{"compound": "Cs2HfSc2Te6", "space_group": "No. 12", "method": "r2SCAN+rVV10", "volume [Å³/atom]": 37.3}
{"compound": "HgMnTc2O8", "space_group": "P-3m1", "method": "r2SCAN+U+rVV10", "volume [Å³/atom]": 18.3}